Computed values

crystal	symmetry	functional	result
Pr2B4O8ICl	P1, triclinic	r2SCAN+rVV10	unit-cell volume 221.9 Å³; number of formula units Z 1
Ni3Be3As2 (nickel beryllium arsenide)	R-3m, rhombohedral	r²SCAN	unit cell volume (hexagonal axes, 24 atoms) 269.3 Å³; volume per atom 11.22 Å³
Sr2V2AsO3	P2/c, monoclinic	r²SCAN	volume of the unit cell (Z = 4) 491.8 Å³; volume per atom 15.37 Å³
ZnSc2S4 thiospinel	-	HSE	unit-cell volume 1161 Å³; number of atoms in the cell 56
Ni2S5 (nickel sulfide)	P21, monoclinic	GGA-PBE	unit-cell volume 366.8 Å³; number of atoms in the cell 14
Zr2FeCo intermetallic	P4/mmm, tetragonal	r²SCAN	unit cell volume 65.64 Å³; number of formula units Z 1
Y4As3Se	I4/mmm, tetragonal	r²SCAN	volume of the conventional unit cell 391.2 Å³; number of atoms in the cell 16; volume per atom 24.45 Å³
HoRh2	Fd-3m	r²SCAN	unit cell volume (Z = 8) 415.9 Å³
Ag2SiS3	P21/c	r²SCAN	unit cell volume (24 atoms) 514.3 Å³
GaV4S8 (gallium vanadium sulfide)	F-43m, cubic	rVV10	cell volume V (Z = 4) 919.4 Å³
EuAl3AmO7 (europium aluminum americium oxide)	Cmm2, orthorhombic	r²SCAN	cell volume (48 atoms) 636.0 Å³; volume per atom 13.25 Å³
Ag	-	SCC-DFTB (tight binding)	volume of the unit cell 77.07 Å³; number of atoms in the cell 4
PdS2 (palladium sulfide)	Pnnm, orthorhombic	mBEEF	unit cell volume (6 atoms) 107.3 Å³
Na4AgCl5 (sodium silver chloride)	R-3m, rhombohedral	optPBE-vdW	cell volume (hexagonal axes) 673.6 Å³; number of atoms in the cell 30; volume per atom 22.45 Å³
Fr4TcO5 (francium technetium oxide)	I4, tetragonal	r²SCAN	cell volume 498.6 Å³; number of formula units Z 2
Ag2BaSiSe4	I-42m	r2SCAN+rVV10	volume of the conventional unit cell 411.2 Å³; number of atoms in the cell 16; volume per atom 25.70 Å³
TaMo5 intermetallic	C2/m, monoclinic	r²SCAN	unit cell volume 191.8 Å³; number of formula units Z 2
orthorhombic CsPbBr3	Pnma, orthorhombic	PET-MAD-S 1.6 (machine-learned potential)	conventional cell volume (20 atoms) 769.4 Å³; volume per atom 38.47 Å³
CsPbI2Cl	Pmn21, orthorhombic	PET-MAD-S 1.6 (machine-learned potential)	volume of the unit cell (20 atoms) 840.7 Å³
Ge7Si	Amm2, orthorhombic	Tersoff (force field)	cell volume V 356.4 Å³; number of formula units Z 2
GaAl4B3Sb8	Cm, monoclinic	r²SCAN	unit cell volume (32 atoms) 802.4 Å³
Fe3Co2Ni5 intermetallic	P3m1, trigonal	GGA-PBEsol	conventional cell volume 105.6 Å³; number of atoms in the cell 10
zincblende ZnS	-	SCAN+rVV10	unit cell volume (Z = 4) 154.8 Å³
Ta2W3Ru2 intermetallic	R-3m, rhombohedral	HISS	conventional cell volume (hexagonal axes, Z = 3) 328.2 Å³
CaZn2In intermetallic	Fm-3m, cubic	r²SCAN	cell volume V (Z = 4) 324.1 Å³; volume per atom 20.26 Å³
VCoNi	Imm2	r²SCAN	conventional cell volume 67.50 Å³; number of atoms in the cell 6
LiAgGe	P63/mmc	GGA-PBEsol	unit cell volume (Z = 2) 98.10 Å³; volume per atom 16.35 Å³
CoPt2NiAl4	I4mm	SevenNet-l3i5 (machine-learned potential)	volume of the unit cell (Z = 2) 215.1 Å³
C16H12N8Te2	P-1, triclinic	rVV10	unit cell volume (Z = 1) 425.6 Å³; volume per atom 11.20 Å³
GeTe	Pnma	r²SCAN	unit cell volume (8 atoms) 238.8 Å³
CoCuAl2	Fm-3m	PET-OMat-S (machine-learned potential)	volume of the conventional unit cell 198.4 Å³; number of formula units Z 4; volume per atom 12.40 Å³
Te2Se	Cmcm	rev-vdW-DF2	volume of the unit cell (12 atoms) 376.7 Å³